DFT results

## Li5In3O4 [C2/m, monoclinic]
DFT (PBE) results
mass per unit volume: 4.023 g/cm3
average nearest-neighbour interatomic distance: 1.985 Å
cell length a: 10.32 Å
lattice parameter b: 6.451 Å
c-axis lattice parameter: 6.194 Å
lattice parameter β (conventional cell): 117.5 °

## Sn2TlSe2Cl [Pmn2_1, orthorhombic]
optB86b-vdW results
formation energy from the elements: -0.7 eV/atom

## AlTlF4 [I4/mcm, tetragonal], Ge-for-Al substitution, 1/4 substitution
mBJ results
cell spin magnetic moment: 1 μB
largest on-site spin moment: 0.494 μB

## BaSiO3 [P2_12_12_1, orthorhombic]
r²SCAN+rVV10 results
mass per unit volume: 4.49 g/cm3
decomposition energy (negative if stable): 7 meV/atom
E_coh per atom: 6.39 eV/atom
experiment: density 4.399 g/cm³ (orthorhombic, 298 K)

## wurtzite CdS [P6_3mc, hexagonal], (0001) in-plane biaxial strain of +0.5%
PBE+D3(BJ) results
E(ε) − E(0): 0.332 meV/atom
average in-plane stress (σxx + σyy)/2 (tensile > 0): 0.430 GPa

## defect chalcopyrite In2HgTe4
DFT (PBEsol) results
directional harmonic mean hole mass ⟨1/mh*⟩⁻¹: 0.114 mₑ
Hill-averaged shear modulus GH: 14.32 GPa
Young's modulus (Voigt–Reuss–Hill average): 36.38 GPa
single-crystal elastic constant C11: 37.48 GPa
single-crystal elastic constant C12: 19.31 GPa

## BiRa2I [Fd-3m, cubic]
r²SCAN+rVV10 results
mass per unit volume: 6.49 g/cm3
decomposition energy (negative if stable): -6 meV/atom
E_coh per atom: 3.31 eV/atom

## TaInO3 [R-3, rhombohedral]
r²SCAN+rVV10 results
DOS effective mass of electrons mde: 3.84 mₑ
smallest principal value of the conduction-band effective mass tensor: 0.78 mₑ
electron effective mass in the heaviest direction: 2.75 mₑ
vertical energy gap from the conduction band edge to the next band up: 0.57 eV
hole density-of-states effective mass: 0.44 mₑ
smallest principal effective mass of holes: 0.34 mₑ

## Ba2CaReS6 [I4/m]
DFT (PBEsol) results
remark: doubtful: the average over energy may be far from the value at the Fermi level itself, and can even change the other way
D(E) averaged from about 0.4 eV below to about 0.4 eV above EF: 0.507 states/eV per atom

## AlBN2 [P-4m2, tetragonal], (110) in-plane biaxial strain of +2%, no out-of-plane cell relaxation
optB88-vdW results
effective mass of electrons: 0.42 mₑ

## Al2GaP2As [I-4m2, tetragonal]
PET-OMat-S+D3(BJ) (machine-learned potential) results
volume per atom: 21 Å3/atom

## SrIrSi [P213]
r2SCAN meta-GGA results
formation energy from the elements: -0.8 eV/atom